DFT results

[r2SCAN with the coupling to phonons] HfTeS (P-3m1): Sommerfeld coefficient γ in r2SCAN = 1.70 mJ/(mol K²)